Computed values

formula & space group & case & functional & remark & result \\
\hline
Ga7AlSb8 & F-43m & O on Sb's site, site 16e at 0.37 0.37 0.37, in the growth that favours it most & r²SCAN+rVV10 with HSE06 band edges & further charges may be stable & E_form (EF at midgap) 3.94 eV \\
CsRbAuBr & R3m & - & HSE06 hybrid DFT & - & calculated smallest direct band-gap energy Eg,dir 3.64 eV; calculated band-gap energy (incl. SOC) 3.35 eV; calculated lowest direct bandgap including spin-orbit interaction 3.60 eV \\